## Mo2Cu3Ni (P-6m2)
PET-OMat-S (machine-learned potential) results
unit cell volume: 79.34 Å³
number of formula units Z: 1

## SiGe (C2/m, no. 12)
GFN1-xTB (tight binding) results
volume of the conventional unit cell: 370.8 Å³
number of atoms in the cell: 16
volume per atom: 23.18 Å³

## MoBiI (P-6m2)
rev-vdW-DF2 results
unit-cell volume (Z = 2): 154.3 Å³

## H4B2O4 (P21/c, no. 14)
B3LYP results
remark: it relaxed far from the starting structure
unit cell volume: 788.8 Å³
number of formula units Z: 4